Simulation summary

compound & space group & functional & DFT-r2SCAN adsorption energy of atomic oxygen [eV] & DFT-r2SCAN adsorption energy of atomic carbon [eV] & r²SCAN adsorption energy difference ΔE_C* − ΔE_O* [eV] \\
\hline
Zr2Mn3Ni (10-11) surface & R-3m & DFT (r2SCAN) & -2.51 & 1.44 & 3.94 \\